First-principles data

crystal & space group & method & result \\
\hline
Nb3Ir3SnGeSi2 & Pm & r2SCAN & cell volume V 173.2 Å³; number of atoms in the cell 10; volume per atom 17.32 Å³ \\
Ru$_{3}$La$_{2}$B$_{5}$ & #5 & r2SCAN & unit-cell volume (Z = 2) 289.0 Å³ \\